{"formula": "Ba3VSe5", "sg": "I4/mcm", "xc": "r2SCAN+rVV10", "formation energy per atom [eV per atom]": -1.88}
{"formula": "MgNi2P2", "sg": "I4/mmm", "case": "Co substituting for Ni, 1 in 10", "xc": "DFT-HSE06", "average DOS within approximately ±0.4 eV of the Fermi level [states/eV per atom]": 0.318}
{"formula": "MgMn₂(BO₃)₂", "sg": "R-3, No. 148", "xc": "r2SCAN+U", "rate of change of the band gap with pressure [meV/GPa]": 25.2, "theoretical volume deformation potential of the band gap a_V [eV]": -3.31, "theoretical volume deformation potential of the minimum direct band gap [eV]": -2.73, "logarithmic volume derivative of the magnetic moment": 0.10, "B [GPa]": 131}
{"formula": "BaAu₂SnSi", "sg": "P4/nmm, No. 129", "xc": "DFT-r2SCAN", "reflectance trough wavelength [nm]": 620, "reflectivity at the bottom of the spectral dip [%]": 46}
{"formula": "Li₂MnV(PO₄)₂(OH)₂", "sg": "P-1, No. 2", "xc": "r2SCAN+U", "splitting between the top valence band and the next same-spin band [eV]": 0.18}
{"formula": "YRhAu2", "sg": "I-4m2", "case": "(100) surface, 10.4 Å film", "xc": "DFT-PBEsol", "surface energy γ [J/m^2]": 1.53}
{"formula": "RbBS₂O₈", "sg": "P4/ncc, No. 130", "xc": "DFT-r2SCAN", "mean Bader effective charge Q_B of Rb [e]": 0.93, "mean Bader effective charge Q_B of B [e]": 2.45, "mean Bader effective charge Q_B of S [e]": 4.06, "mean Bader effective charge Q_B of O [e]": -1.44}
{"formula": "tetragonal CuGaS₂(101)/cubic Na₂Se(111) interface", "xc": "r2SCAN+rVV10", "interface separation energy [J/m^2]": 0.432, "shortest interatomic distance across the interface [Å]": 2.27, "interface dipole [eV]": 1.67}
{"formula": "Rb₂PmSmTe₄", "sg": "P2/m, No. 10", "xc": "r2SCAN+rVV10 shifted to the HSE06 gap", "refractive index in the long-wavelength limit": 2.49, "optical permittivity ε_opt": 6.21, "n at 589 nm": 2.83, "birefringence in the long-wavelength limit": 0.169, "birefringence Δn at 589 nm": 0.325, "E_onset (direct absorption, α = 1/μm) [eV]": 2.66}
{"formula": "Ca₅TaN₅", "sg": "Pbcm, No. 57", "case": "at 300 K", "xc": "DFT-r2SCAN", "median heat-carrier MFP [nm]": 32, "median speed of heat-carrying phonons [km/s]": 3.1, "median phonon scattering time for heat-carrying modes [ps]": 8.6}
{"formula": "Y₆AgTe₃Se₂", "sg": "C2/m, No. 12", "xc": "r2SCAN+rVV10", "Ag 4d orbital occupancy per atom": 9.6, "silver 4d band centre (filled states only, Fermi level at zero) [eV]": -5.58, "Y 4d orbital occupancy per atom": 2.2, "yttrium 4d band centre (filled states only, Fermi level at zero) [eV]": -2.98, "Te 5s orbital occupancy per atom": 1.6, "tellurium 5s band centre (filled states only, Fermi level at zero) [eV]": -12.68}
{"formula": "CdBe₄Te₅", "sg": "Imm2, No. 44", "xc": "DD-RSH-CAM with spin-orbit coupling", "theoretical E_g^dir − E_g (DD-RSH-CAM) [eV]": 0.11}
{"formula": "Ca₂PtO₄", "sg": "Imma, No. 74", "xc": "DFT-r2SCAN", "m*_h,b [m₀]": 1.4, "hole effective mass along the c axis [m₀]": 1.9, "m_h* (∥ a) [m₀]": 2.4}
{"formula": "CaCu₂ZnO₄", "sg": "P4₂/mmc, No. 131", "xc": "DFT-r2SCAN", "stabilization energy of the best altermagnetic state over the best non-altermagnetic state [meV per magnetic atom]": -47.9}
{"formula": "HfMo₃N₄", "sg": "I4/mmm, No. 139", "xc": "DFT-HSE06", "formation energy per atom [eV per atom]": -0.43}
{"formula": "C13H22O", "sg": "P21", "xc": "r2SCAN+rVV10 shifted to the HSE06 gap", "index of refraction along b at a wavelength of 589 nm": 1.58, "index of refraction at 589 nm for light polarized 24° from the c-axis": 1.60, "n(589 nm) at 38° from the a axis": 1.64}